First-principles data

Formula  Symmetry  Theory  Remark  Result
MoWS₄  P6̄m2  GFN1-xTB (tight binding)  doubtful: it relaxed to a cell whose proportions differ from the given one's by over 8%  conventional cell volume 103.8 Å³; number of formula units Z 1
MoCaPb₂O₆  Fm3̄m  revTPSS  -  conventional cell volume 573.7 Å³; number of formula units Z 4
Zn₄HgS₂Se₃  R3m  hybrid DFT (HSE06)  -  conventional cell volume (hexagonal axes) 690.2 Å³; number of formula units Z 3
CuHfF₆  R3̄  DFT-PBEsol  -  conventional cell volume (hexagonal axes) 355.1 Å³; number of formula units Z 3; volume per atom 14.79 Å³
Sn₂AgNi₂Pd  Cmmm  AM05  -  conventional cell volume (Z = 2) 209.6 Å³
InZnCuSb₂  Pmmm  DFT (r2SCAN)  -  conventional cell volume (Z = 1) 114.4 Å³
Sn₂CO₆  C222  MACE-MPA-0+D3(BJ) (machine-learned potential)  doubtful: it relaxed to a cell whose proportions differ from the given one's by over 8%  conventional cell volume (18 atoms) 297.1 Å³
Ta₃Zr₂Cl₂  P4̄m2  DFT-PBE  -  conventional cell volume (7 atoms) 164.3 Å³; volume per atom 23.47 Å³